Simulation summary

With r2SCAN, we obtain for HoRhSn [P-62m] a mean Bader basin volume (Ho) of 15.9 Å³, a mean Bader basin volume (Rh) of 23.0 Å³ and a mean Bader basin volume (Sn) of 22.8 Å³.

With r2SCAN, we obtain for tetragonal Hf-Ru-Rh compound Hf4Ru3Rh [I4/mmm, tetragonal] a mean Bader basin volume (Hf) of 12.9 Å³, a mean Bader basin volume (Ru) of 21.0 Å³ and a mean Bader basin volume (Rh) of 20.6 Å³.